Formula  Space group  Theory  Calculated least direct gap [eV]  Calculated band gap with spin-orbit coupling [eV]
LiHfSbS4  Imma  r2SCAN  0.89  0.84